Sc2MgNbC (space group P4/mmm) by r2SCAN => mean interband ε2 from 800 to 2500 nm 25
a-Hf0.49Si0.26La0.25O1.875 by r²SCAN+rVV10 (remark: a learned potential made the glass; this method failed its lab check; its conductivities tend to be low) => Allen-Feldman thermal conductivity at 300 K 0.669 W/(m K), thermal diffusivity at 300 K 0.298 mm²/s
SrLaPd2Ge4 (space group Amm2) by r2SCAN => shear modulus 35.6 GPa, Young's modulus 93.5 GPa, Poisson ratio 0.32, density 7.07 g/cm³, hydrostatic bulk modulus 83.4 GPa, universal anisotropy index 0.25
Bi2NiHfO6 (space group P2_1/c) by r²SCAN+U => electrons per atom (filled shells, Hf 5d) 1.7, band centre from the valence band top (filled shells, Hf 5d) -3.83 eV, electrons per atom (filled shells, O 2p) 5.0, band centre from the valence band top (filled shells, O 2p) -2.80 eV
TiIrRuSn (space group I-4m2) by PBEsol => elastic Debye temperature 376.7 K
Rb2AgInBr4 (space group P2/m) by RS-DDH => calculated band gap 4.30 eV
GdMgGa (space group P-62m) by r2SCAN (remark: metallic, and in good metals electrons carry most of the heat) => bulk over shear modulus 1.27, longitudinal sound speed 4.58 km/s, transverse sound speed 2.84 km/s, mean sound speed 3.13 km/s, Debye temperature 328 K, minimum lattice thermal conductivity 0.71 W/(m K)
rock-salt ZrC (space group Fm-3m) by r²SCANh => elastic constant C33 484 GPa, elastic constant C44 173 GPa, elastic constant C66 173 GPa [experiment: C44 159.3 GPa (single crystal, 298 K, carbon-deficient, ZrC0.89 to ZrC0.94)]
VCo3 (space group Pm-3m), Sb(Co) center, substitution level 1/24 by BLYP => density of states within about 0.4 eV of the Fermi level 0.950 states/eV per atom
Mg4AgAu2 (space group R-3m) by r2SCAN => states at Fermi level with spin-orbit coupling 0.29 per eV per atom
stibnite (diantimony trisulfide), O(S) center, 4c position, (x, y, z) = (0.2, 0.25, 0.31) by r²SCAN+rVV10 with HSE06 band edges => zero phonon line (hole capture at charge -2) 1.17 eV, mean phonon energy (hole capture at charge -2) 16 meV
Mn3Ga2Al2 (space group C2/m), (112) face by RPBE (remark: on (112), nearest to Mn) => barrier to splitting gaseous H2 in RPBE 0.13 eV